KMn(SO4)2 in C2/m was studied in r²SCAN+U, where its electron effective mass for density of states calculations equals 21 m_0, its N$_{c}$ at 300 K equals 2.5e+21 cm⁻³, its E(next same-spin CB) − E(lowest CB) equals 2.31 eV, its effective hole mass equals 6.8 m_0, its density-of-states mass m$_{d}$* for holes equals 8.0 m_0 and its N$_{v}$ at 300 K equals 5.6e+20 cm⁻³.